DFT results

r²SCAN+U gives perovskite RbCoF3 a phonon free energy at 50 K of 40 meV per atom, a phonon free energy at 100 K of 37 meV per atom, a phonon free energy at 200 K of 23 meV per atom, a phonon free energy at 298 K of -2 meV per atom, a phonon free energy at 600 K of -119 meV per atom and a phonon free energy at 1000 K of -333 meV per atom. r²SCAN+U gives MgMn2V2O8 [Amm2, no. 38] a phonon free energy at 50 K of 70 meV per atom, a phonon free energy at 100 K of 69 meV per atom, a phonon free energy at 200 K of 59 meV per atom, a phonon free energy at 298 K of 43 meV per atom, a phonon free energy at 600 K of -44 meV per atom and a phonon free energy at 1000 K of -213 meV per atom. r2SCAN predicts that BaCaSi [Pnma, no. 62] has a phonon free energy at 50 K of 24 meV per atom, a phonon free energy at 100 K of 19 meV per atom, a phonon free energy at 200 K of -5 meV per atom, a phonon free energy at 298 K of -41 meV per atom, a phonon free energy at 600 K of -193 meV per atom and a phonon free energy at 1000 K of -455 meV per atom. r²SCAN+U predicts that Mg2VF6 [P42/mnm] has a phonon free energy at 50 K of 58 meV per atom, a phonon free energy at 100 K of 57 meV per atom, a phonon free energy at 200 K of 49 meV per atom, a phonon free energy at 298 K of 32 meV per atom, a phonon free energy at 600 K of -56 meV per atom and a phonon free energy at 1000 K of -231 meV per atom. r²SCAN+U gives Y2Mo2O7 [I41/a] a phonon free energy at 50 K of 64 meV per atom, a phonon free energy at 100 K of 62 meV per atom, a phonon free energy at 200 K of 53 meV per atom, a phonon free energy at 298 K of 36 meV per atom, a phonon free energy at 600 K of -52 meV per atom and a phonon free energy at 1000 K of -225 meV per atom. r²SCAN+rVV10 gives GaSe2 [P1] a phonon free energy at 50 K of 28 meV per atom, a phonon free energy at 100 K of 22 meV per atom, a phonon free energy at 298 K of -34 meV per atom, a phonon free energy at 600 K of -181 meV per atom and a phonon free energy at 1000 K of -435 meV per atom. r²SCAN+U predicts that GaSnMoO6 [P42nm, no. 102] has a phonon free energy at 50 K of 72 meV per atom, a phonon free energy at 100 K of 71 meV per atom, a phonon free energy at 200 K of 64 meV per atom, a phonon free energy at 298 K of 51 meV per atom, a phonon free energy at 600 K of -27 meV per atom and a phonon free energy at 1000 K of -184 meV per atom. r2SCAN predicts that BaSr2F6 [I4/mmm, no. 139] has a phonon free energy at 50 K of 37 meV per atom, a phonon free energy at 100 K of 35 meV per atom, a phonon free energy at 200 K of 20 meV per atom, a phonon free energy at 298 K of -5 meV per atom, a phonon free energy at 600 K of -124 meV per atom and a phonon free energy at 1000 K of -341 meV per atom. r²SCAN+rVV10 predicts that BaAgAuGeSe4 [C2] has a phonon free energy at 50 K of 21 meV per atom, a phonon free energy at 100 K of 13 meV per atom, a phonon free energy at 200 K of -16 meV per atom, a phonon free energy at 298 K of -56 meV per atom, a phonon free energy at 600 K of -224 meV per atom and a phonon free energy at 1000 K of -507 meV per atom. r2SCAN gives Sc2(SeO3)2(SeO4) [P21/c, no. 14] a phonon free energy at 50 K of 72 meV per atom, a phonon free energy at 100 K of 70 meV per atom, a phonon free energy at 200 K of 59 meV per atom, a phonon free energy at 298 K of 42 meV per atom, a phonon free energy at 600 K of -47 meV per atom and a phonon free energy at 1000 K of -219 meV per atom. r2SCAN predicts that ZnMnCrS4 [Imma, no. 74] has a phonon free energy at 50 K of 42 meV per atom, a phonon free energy at 100 K of 39 meV per atom, a phonon free energy at 200 K of 26 meV per atom, a phonon free energy at 298 K of 3 meV per atom, a phonon free energy at 600 K of -109 meV per atom and a phonon free energy at 1000 K of -315 meV per atom. r²SCAN+rVV10 predicts that BaSe2 [C2/c, no. 15] has a phonon free energy at 50 K of 18 meV per atom, a phonon free energy at 100 K of 11 meV per atom, a phonon free energy at 200 K of -19 meV per atom, a phonon free energy at 298 K of -60 meV per atom, a phonon free energy at 600 K of -231 meV per atom and a phonon free energy at 1000 K of -518 meV per atom.